[hybrid DFT (HSE06)] GaSc4C2Sb (P-6m2): volume of the unit cell = 140.4 Å³, number of atoms in the cell = 8
[EAM (force field)] Cu3Ni2 (C2/m): volume of the unit cell = 114.5 Å³, number of formula units Z = 2
[r2SCAN+D3(BJ)+SOC] AgAu2Y3 (P4/mmm): volume of the unit cell (Z = 1) = 136.5 Å³, volume per atom = 22.75 Å³
[DFT (PBEsol)] FeCrNb4B4 (P4/m): volume of the unit cell (Z = 1) = 111.4 Å³